crystal; system; functional; remark; result
monoclinic hafnia; Ti–O complex (Ti_{Hf}–Oᵢ); DFT-r2SCAN; -; "metastable acceptor ionization energy (0/-) 1.78 eV; metastable double acceptor level (-/2-) above E_v 1.33 eV"
m-zirconium dioxide; N–vacancy complex (N_{O}–V_{O}); DFT-r2SCAN; N_O–v_O(+6) may not be converged; metastable transition level (6+/5+) above E_v 0.55 eV